Calculated properties

At the r2SCAN+rVV10 level, the (0001) facet of trigonal La₃P₂Te (P3̄m1) (a half layer of Te termination above La) shows an E_vac − EF of 4.58 eV.
According to r2SCAN with HSE06 band edges, interstitial H in orthorhombic MgSe₂O₅ (Pbcn) has a number of unpaired electrons in the +1 charge state of 0.00, a number of unpaired electrons in the 0 charge state of 1 and a number of unpaired electrons in the -1 charge state of 0.00.
At the r2SCAN with HSE06 band edges level, a S-site vacancy in tetragonal Li₂SrGeS₄ (I4̄2m) (Δμ at the growth limit of lowest defect ΔHf) (remark: further charges may be stable) shows a defect formation enthalpy with the Fermi energy at midgap of 1.40 eV.
According to r2SCAN with HSE06 band edges, a substitutional Li impurity at the Cd site in trigonal Na₁₄Cd₂O₉ (P3̄) (remark: further charges may be stable) has an E(0/-) - E_VBM of 1.65 eV and an E_CBM - E(0/-) of 1.24 eV.
At the DFT-PBEsol level, cubic NbRuRhGa (F4̄3m) shows a formation energy of -0.47 eV/atom.
According to r2SCAN with HSE06 band edges, a substitutional F impurity at the O site in triclinic K₂Zn(H₂P₂O₇)₂·2H₂O (P1̄) (2i site at (0.05, 0.21, 0.77), under the growth conditions most favorable for the defect) has a defect formation energy at the valence band maximum (q = +1) of -2.47 eV and a defect formation energy at the valence band maximum (q = -1) of 5.99 eV.
According to RPA@r2SCAN, tetragonal ScPt₂In (I4̄m2) has a formation energy of -0.93 eV/atom.
At the MVS level, L12 FePt₃ (biaxial ε∥ = +0.8%, (001) plane) (remark: not the ground state) shows a calculated band gap of 0.00 eV.
According to DFT-PBEsol, monoclinic Y₂Hf₂N₃ (C2/m) has a volume of 14.8 A^3/atom.
At the DFT-r2SCAN level, monoclinic HgWO₃F₂ (P2₁/m) shows an electron occupation of the 2p subshell per fluorine atom of 5.6 and a mean energy of the filled fluorine 2p states measured from the valence band edge of -3.00 eV.
According to DFT-r2SCAN, tetragonal Ba₂Pd₄Sn₃Sb (P4̄m2) has an electron occupation of the 5p subshell per barium atom of 6.0, a DOS-weighted average of E − EF over occupied Ba 5p states of -13.54 eV, an electron occupation of the 4d subshell per palladium atom of 9.4, a DOS-weighted average of E − EF over occupied Pd 4d states of -3.13 eV, an electron occupation of the 5s subshell per tin atom of 1.6 and a DOS-weighted average of E − EF over occupied Sn 5s states of -7.34 eV.
At the r2SCAN+U level, cubic Cs₂LiCeI₆ (Fm3̄m) shows an energy above hull (E_hull) of 8 meV per atom and a ρ_calc of 4.29 g/cm³.